Experimental results

compound	cell volume V (measured) [Å³]
Cs2NaTiF6 (hexagonal, Cs2NaCrF6 type, R-3m, hexagonal axes, 60 atoms per cell)	1052
Fe2CrAl (L2_1, Fm-3m, Z = 4)	195.6